First-principles data

crystal	space group	functional	result
Pd8CuTe2	Immm	DFT-r2SCAN	Pd 4d contribution to N(E_F) in states per eV per Pd atom 0.31; Cu 3d contribution to N(E_F) in states per eV per Cu atom 0.15; Te 5s contribution to N(E_F) in states per eV per Te atom 0.060; Te 5p contribution to N(E_F) in states per eV per Te atom 0.46
monoclinic Y4GaSn	C2/c	DFT-r2SCAN	Y 4d contribution to N(E_F) in states per eV per Y atom 0.70; Ga 4s contribution to N(E_F) in states per eV per Ga atom 0.013; Ga 4p contribution to N(E_F) in states per eV per Ga atom 0.20; Sn 5s contribution to N(E_F) in states per eV per Sn atom 0.011; Sn 5p contribution to N(E_F) in states per eV per Sn atom 0.095